ScIn2S4 in No. 74; DFT (PBEsol); bulk modulus K 63 GPa